DFT results

| crystal | space group | theory | result |
|---|---|---|---|
| davemaoite (calcium metasilicate) | Pm$\bar{3}$m | DFT (r2SCAN) | cell volume V 45.53 Å³; number of formula units Z 1 |
| MnTiCl$_{6}$ (manganese titanium chloride) | R$\bar{3}$ | DFT (PBEsol) | volume of the conventional unit cell (hexagonal axes) 519.4 Å³; number of atoms in the cell 24 |
| CaAgGa3 | I-4m2 | r2SCAN+SOC | volume of the conventional unit cell 198.5 Å³; number of atoms in the cell 10; volume per atom 19.85 Å³ |
| Cu$_{2}$CdSiS$_{4}$ | Pmn2$_{1}$ | HSE06+D3 | cell volume 298.4 Å³; number of formula units Z 2 |
| Ti$_{3}$NbCu$_{2}$Al$_{6}$ intermetallic | R3m | DFT (r2SCAN) | unit cell volume (hexagonal axes) 541.6 Å³; number of formula units Z 3 |
| RhPdP (rhodium palladium phosphide) | P4/nmm | SevenNet-l3i5 (machine-learned potential) | cell volume (6 atoms) 87.97 Å³ |
| Sc3Pd7Si4 | C2/m | DFT (r2SCAN) | volume of the unit cell 442.7 Å³; number of formula units Z 2 |
| Sr$_{2}$Pt$_{3}$Ag$_{4}$ intermetallic | Fmmm | MACE-MPA-0 (machine-learned potential) | unit cell volume (Z = 4) 756.1 Å³ |